DFT results

TiBi2FeO6 (space group R-3) by LAK (remark: another spin order may be lower) → total spin moment 4.0 μB per formula unit
Cu3Mn2TaO6 (space group C2/m, no. 12) by r²SCAN+U+rVV10 → total spin moment 0.00 μB per formula unit